DFT results

Crystal	Space group	Functional	Result
GaCdBi2	Fm-3m	rMS-RPBEl	unit cell volume 419.3 Å³; number of formula units Z 4
Y2Zr3C4	R-3m	DFT-r2SCAN	unit cell volume (hexagonal axes, Z = 3) 436.6 Å³
KTlSr2Br6	R3	DFT-HSE06	conventional cell volume (hexagonal axes, 30 atoms) 1190 Å³
Ge2C	C2/m	DFT-r2SCAN	cell volume V 2934 Å³; number of atoms in the cell 156
SrMg3La2	P4/mmm	MACE-MPA-0 (machine-learned potential)	volume of the conventional unit cell 196.4 Å³; number of atoms in the cell 6; volume per atom 32.74 Å³
post-perovskite Al2O3	-	DFT-r2SCAN	unit-cell volume (Z = 4) 162.9 Å³
TaSiSb	P4/nmm	DFT-PBEsol	volume of the unit cell (6 atoms) 107.3 Å³
Sc2AlInN4	Pmmm	DFT-r2SCAN	cell volume V 87.82 Å³; number of atoms in the cell 8